Simulation summary

[PET-MAD-S 1.6 (machine-learned potential)] NbTaN2 (P3m1, trigonal): conventional cell volume = 51.82 Å³, number of formula units Z = 1
[r2SCAN+rVV10] C26H28N6 (P-1, triclinic): conventional cell volume (60 atoms) = 554.4 Å³
[r2SCAN] Nb2O3 (P4/m, tetragonal): conventional cell volume = 181.6 Å³, number of formula units Z = 3, volume per atom = 12.11 Å³
[r2SCAN+rVV10] ThSbAs (P4/nmm): conventional cell volume = 158.5 Å³, number of atoms in the cell = 6, volume per atom = 26.41 Å³
[LDA] Ni3Co3Nb2 (C222, orthorhombic): conventional cell volume = 185.4 Å³, number of formula units Z = 2
[vdW-DF2] SmPd2Al3 (P6/mmm): conventional cell volume (6 atoms) = 114.7 Å³
[r2SCAN] omega-phase Ti: conventional cell volume (3 atoms) = 51.02 Å³
[PBE] GaIn3As2P2 (P-4m2, tetragonal): conventional cell volume = 212.0 Å³, number of formula units Z = 1
[BLYP] cubic Laves phase Co2Nb: conventional cell volume = 318.1 Å³, number of formula units Z = 8
[r2SCAN] Al11Ni12Si (P3, trigonal): conventional cell volume = 285.4 Å³, number of formula units Z = 1, volume per atom = 11.89 Å³
[PBEsol] La2B3C (Amm2, orthorhombic): conventional cell volume = 213.0 Å³, number of atoms in the cell = 12, volume per atom = 17.75 Å³
[PBE] TiSiO4 (Cmmm, orthorhombic): conventional cell volume = 112.3 Å³, number of formula units Z = 2
[MS-B86bl] Pd3NiSi8 (Pm-3m, cubic): conventional cell volume = 183.3 Å³, number of atoms in the cell = 12, volume per atom = 15.28 Å³
[AM05] NiTiZr2 (P4mm, tetragonal): conventional cell volume (Z = 1) = 69.99 Å³
[r2SCAN+U] BaBi3Fe3TiO12 (R3): conventional cell volume (hexagonal axes) = 763.8 Å³, number of atoms in the cell = 60
[r2SCAN] Na4AuTl (Fmmm): conventional cell volume = 1263 Å³, number of formula units Z = 8
[LAK] Ga2NAs (P3m1, trigonal): conventional cell volume (Z = 1) = 70.02 Å³
[r2SCAN] A15 Zr3Sn (Pm-3n): conventional cell volume = 179.1 Å³, number of formula units Z = 2, volume per atom = 22.39 Å³
[PBEsol] PtIn4 (Pm-3m): conventional cell volume = 136.1 Å³, number of formula units Z = 1
[PET-OMat-S (machine-learned potential)] Ruddlesden-Popper ZrSr2O4: conventional cell volume (14 atoms) = 221.0 Å³
[MACE-MPA-0 (machine-learned potential)] Ta2O5 (Cmmm, orthorhombic): conventional cell volume = 198.8 Å³, number of formula units Z = 2, volume per atom = 14.20 Å³
[r2SCAN] Al3Co2Fe3 (R3m, rhombohedral): conventional cell volume (hexagonal axes) = 277.2 Å³, number of formula units Z = 3
[PBEsol] ZnMg3S4 (Cmmm, orthorhombic): conventional cell volume (16 atoms) = 271.8 Å³
[r2SCAN] Sc3Mg2BiS8 (R-3m, rhombohedral): conventional cell volume (hexagonal axes) = 952.6 Å³, number of atoms in the cell = 42, volume per atom = 22.68 Å³
[r2SCAN+D3(BJ)] BeTe (F-43m): conventional cell volume (8 atoms) = 177.4 Å³
[r2SCAN] AuLaSr (Cmcm, orthorhombic): conventional cell volume (12 atoms) = 383.3 Å³
[r2SCAN] PaCrPdO6 (P-31c, trigonal): conventional cell volume (Z = 2) = 208.1 Å³, volume per atom = 11.56 Å³
[PET-OMat-S (machine-learned potential)] CoOs (Pm-3m, cubic): conventional cell volume = 25.14 Å³, number of formula units Z = 1, volume per atom = 12.57 Å³
[r2SCAN] rock-salt YSe (Fm-3m): conventional cell volume (Z = 4) = 191.1 Å³
[PBEsol] Ga5AlPd2Ni8 (I4/mmm, tetragonal): conventional cell volume = 383.1 Å³, number of formula units Z = 2, volume per atom = 11.97 Å³
[PBEsol] VTi3O8 (Cm, monoclinic): conventional cell volume (Z = 2) = 279.1 Å³, volume per atom = 11.63 Å³
[r2SCAN] GaAg8 (I4/mmm, tetragonal): conventional cell volume (Z = 2) = 308.3 Å³